compound  symmetry  method  energy above hull [meV/atom]  cohesive energy [eV/atom]  states at Fermi level [per eV per atom]  unenhanced Sommerfeld coefficient [mJ/(mol K²)]  density [g/cm³]  formation energy with spin-orbit coupling [eV/atom]
Eu3UO6  R-3, #148  DFT-r2SCAN  0.0  6.38  1.14  26.8  7.82  -3.498